## Ni(111) on LaPO4(010) (monazite structure)
r2SCAN+rVV10 with HSE06 band edges results
barrier height ΦBn: 3.53 eV

## Sr4PSe2Br in #10
r2SCAN+rVV10 results
energy above the convex hull: 32 meV atom⁻¹
cohesive energy per atom: 4.35 eV/atom
ρ: 4.21 g/cm³

## In2Te2S in I41md
HSE06 + SOC results
intrinsic S at T = 900 K (DOS scattering model): -369 uV/K

## NaNCO in R3m, +2.4% biaxial strain in the (0001) plane, other dimensions held
DFT (PBEsol) results
harmonic average of the effective mass of holes over crystal directions: 2.588 m0
strain-induced change in total energy: 1.884 meV atom⁻¹
average of the two in-plane principal stresses (tension taken as positive): 1.053 GPa